{"formula": "BaH2At", "sg": "Fmmm", "xc": "HSE", "calculated smallest direct band-gap energy Eg,dir [eV]": 3.76, "calculated E_gap with SO coupling [eV]": 3.22, "calculated minimum vertical band gap in the presence of SOC [eV]": 3.26}
{"formula": "FeGdCsO3", "sg": "P2_1/m", "xc": "r²SCAN+U", "calculated smallest direct band-gap energy Eg,dir [eV]": 2.06}
{"formula": "BiTeO4F", "sg": "C2/m", "xc": "HSE", "calculated smallest direct band-gap energy Eg,dir [eV]": 3.63, "calculated E_gap with SO coupling [eV]": 3.37, "calculated minimum vertical band gap in the presence of SOC [eV]": 3.37}
{"formula": "SmPr2Na3Se6", "sg": "C2/m", "xc": "r²SCAN+rVV10", "remark": "4f levels left out", "calculated smallest direct band-gap energy Eg,dir [eV]": 2.41}
{"formula": "pyrite-type SnN2", "xc": "HSE", "calculated smallest direct band-gap energy Eg,dir [eV]": 2.61, "calculated E_gap with SO coupling [eV]": 2.35, "calculated minimum vertical band gap in the presence of SOC [eV]": 2.61}
{"formula": "Re2O7", "sg": "P2_12_12_1", "xc": "PBE+D3", "remark": "D3 may have made this false", "calculated smallest direct band-gap energy Eg,dir [eV]": 2.86}
{"formula": "Y2W2O7(TeO3)2", "sg": "P-1", "xc": "HSE", "calculated smallest direct band-gap energy Eg,dir [eV]": 4.52, "calculated E_gap with SO coupling [eV]": 4.43, "calculated minimum vertical band gap in the presence of SOC [eV]": 4.50}
{"formula": "AgLiRbBr3", "sg": "P2_1/m", "xc": "r²SCAN+rVV10", "calculated smallest direct band-gap energy Eg,dir [eV]": 3.07}